DFT results

With DFT-r2SCAN, we obtain for Ba3As2S8 (space group P-3m1, no. 164) (remark: doubtful) a hole mass (harmonic mean over directions) of 0.777 m_e.